DFT results

At the vdW-DF-C09 level, tetragonal In2NSb (P-4m2) shows a unit cell volume (4 atoms) of 97.36 Å³ and a volume per atom of 24.34 Å³.
According to r2SCAN meta-GGA, hexagonal Rh3Sr5 (P63/mcm) has a unit cell volume of 458.9 Å³ and a number of formula units Z of 2.
At the r2SCAN meta-GGA level, tetragonal Fe2VTaSb2 (P-4m2) shows a unit cell volume (12 atoms) of 202.0 Å³ and a volume per atom of 16.83 Å³.
At the r2SCAN+D3(BJ)-ATM level, Li10Zn4O9 (P42/nmc) shows a unit cell volume of 427.2 Å³ and a number of atoms in the cell of 46.
At the DFT (PBEsol) level, orthorhombic Nb2Co2GeGa (Pmc21) shows a unit cell volume of 165.9 Å³ and a number of atoms in the cell of 12.
According to MACE-MPA-0 (machine-learned potential), rhombohedral GaZnAuSr (R3m) has a unit cell volume (hexagonal axes, 12 atoms) of 292.7 Å³.
According to DFT (PBEsol), orthorhombic ScIn5N6 (Pmm2) has a unit cell volume of 182.3 Å³, a number of formula units Z of 1 and a volume per atom of 15.19 Å³.
According to r2SCAN meta-GGA, orthorhombic Rh2NbW3 (Fmm2) has a unit cell volume (24 atoms) of 384.2 Å³.
At the DFT (PBEsol) level, cubic CdRhIrTi (F-43m) shows a unit cell volume (16 atoms) of 241.8 Å³ and a volume per atom of 15.11 Å³.
At the r2SCAN meta-GGA level, hexagonal Sc2O2Se (P63/mmc) shows a unit cell volume of 143.0 Å³ and a number of formula units Z of 2.
According to r2SCAN meta-GGA, Ge2N2O (Cmc21) has a unit cell volume of 276.1 Å³ and a number of formula units Z of 4.
According to DFT (PBEsol), hexagonal AlNiZr (P-62m) has a unit cell volume of 140.1 Å³, a number of atoms in the cell of 9 and a volume per atom of 15.57 Å³.
According to SevenNet-l3i5+D3(BJ) (machine-learned potential), rhombohedral GaInS3 (R3c) has a unit cell volume (hexagonal axes) of 608.9 Å³, a number of atoms in the cell of 30 and a volume per atom of 20.30 Å³.
According to r2SCAN meta-GGA, trigonal KB5C (P31) has a unit cell volume of 209.6 Å³, a number of atoms in the cell of 21 and a volume per atom of 9.980 Å³.
At the DFT (PBE) level, orthorhombic SrSi2O2N2 (Cmc21) shows a unit cell volume (Z = 4) of 356.2 Å³.
At the DFT (PBEsol) level, monoclinic Sn2Ga2In3 (C2/m) shows a unit cell volume of 332.3 Å³ and a number of atoms in the cell of 14.
At the r2SCAN meta-GGA level, trigonal Cr2RbCs3O8 (P-3m1) shows a unit cell volume of 294.8 Å³ and a number of formula units Z of 1.
According to r2SCAN+D3(BJ), CrB-type YGe (Cmcm) has a unit cell volume of 179.0 Å³ and a number of atoms in the cell of 8.
At the r2SCAN meta-GGA level, cubic Fe4TiHf (F-43m) shows a unit cell volume of 333.4 Å³, a number of formula units Z of 4 and a volume per atom of 13.89 Å³.
At the DFT (PBE) level, tetragonal KO2 (I4/mmm) shows a unit cell volume (6 atoms) of 106.3 Å³.
At the vdW-DF3-opt2 level, monoclinic Ta2Rb3AsS11 (Cc) shows a unit cell volume (68 atoms) of 1732 Å³.
At the r2SCAN meta-GGA level, monoclinic TiZr3S6 (C2/m) shows a unit cell volume of 396.0 Å³, a number of formula units Z of 2 and a volume per atom of 19.80 Å³.
According to DFT (PBE), monoclinic SnLa2CaO6 (P21/c) has a unit cell volume (20 atoms) of 298.1 Å³.
According to GAM, Ti2NbIr (Ama2) has a unit cell volume (Z = 4) of 259.0 Å³ and a volume per atom of 16.18 Å³.
According to r2SCAN meta-GGA, Ni5Zn8 (I-43m) has a unit cell volume (52 atoms) of 636.0 Å³.
At the rigid-ion Morse (force field) level, rhombohedral AlZnScO4 (R3m) shows a unit cell volume (hexagonal axes, 21 atoms) of 223.7 Å³.
At the DFT (PBE) level, tetragonal Ca5Ge (I4/mcm) shows a unit cell volume (24 atoms) of 844.3 Å³.
According to DFT-LDA, rhombohedral CsCl3 (R-3m) has a unit cell volume (hexagonal axes, 12 atoms) of 337.3 Å³.
According to DFT (PBE), SrCaTi2O6 (P4/mmm) has a unit cell volume (10 atoms) of 119.6 Å³.
According to DFT (PBEsol), cubic In3Gd (Pm-3m) has a unit cell volume (Z = 1) of 96.00 Å³.
According to SCAN, rhombohedral InFe4Hf2As (R-3m) has a unit cell volume (hexagonal axes, Z = 3) of 326.6 Å³.
At the DFT (PBEsol) level, orthorhombic NiPdGe2 (Pmc21) shows a unit cell volume (8 atoms) of 115.5 Å³.